Computed values

| formula | symmetry | case | functional | remark | result | experiment |
|---|---|---|---|---|---|---|
| Mg₂Zr₂N | P3̄m1 | - | r²SCAN | - | atomic volume 19.1 A^3/atom | - |
| GaCr₃HfSe₈ | R3m | - | HSE | - | calculated smallest direct band-gap energy E_g,dir 1.05 eV; bandgap calculated with spin–orbit coupling (SOC) 0.92 eV | - |
| C14H15NO3S | P21 | - | r2SCAN+rVV10 | - | m_e* 5.60 mₑ | - |
| gamma-uranium(VI) oxide | I4₁/amd | - | r²SCAN | - | E_above_hull 34 meV atom⁻¹; E_coh 6.70 eV/atom; density 7.90 g/cm3; formation energy per atom including spin-orbit coupling -3.242 eV/atom | UO3 (orthorhombic): density = 7.29 g/cm³; UO3 (phase not stated): formation enthalpy = -294 kcal/mol (298 K) |
| orthorhombic bismuth metasilicate | Cmc2₁ | Cl(O) defect, Wyckoff site 8b, x = 0.25, y = 0.49, z = 0.22 | r2SCAN with HSE06 band edges | further charges may be stable | luminescence band width at 300 K for capture of a hole by the defect with charge 0 0.63 eV | - |
| ZrPtSn2S8 | C2/m | - | LDA | doubtful: it includes the strain energy of another functional's geometry | formation energy -0.74 eV/atom | - |
| NaFeCl₅ | C2/c | - | r2SCAN+U+rVV10 shifted to the HSE06 gap | - | n_∞ 2.61; ε_∞ 6.79; refractive index n (λ = 589 nm) 1.85; optical anisotropy Δn in the long-wavelength limit 0.768; birefringence at 589 nm 0.687; photon energy at which the direct absorption coefficient reaches 1 μm⁻¹ 1.16 eV | - |
| MgRhPdAl | F4̄3m | - | r²SCAN | - | unscreened intraband plasma energy 5.74 eV; lowest bulk plasmon energy 17.24 eV; −ε_1/ε_2 at 633 nm 0.40; solar-weighted absorptance of an optically thick sample 39 %; VLT (10 nm film) 37 %; average interband contribution to Im(ε) in the 800–2500 nm range 23 | - |